Crystal & Symmetry & Functional & L* value & a* & CIELAB b* (+ yellow, − blue) & CIELAB chroma \\
\hline
V4GaC3 & P63/mmc & r2SCAN & 79 & 3 & 4 & 5 \\
Ba$_3$Pd$_4$Si$_4$ & Immm, orthorhombic & r2SCAN & 78 & -2 & 18 & 18 \\
MgIrGa & I2$_1$2$_1$2$_1$, orthorhombic & r2SCAN & 77 & 1 & 4 & 5 \\
Y8C3Se4S & R-3m & r2SCAN & 61 & -3 & 6 & 7 \\